First-principles data

r2SCAN+U predicts that MgCoSi2O6 in C2/c has a volume of 10 Å³/atom.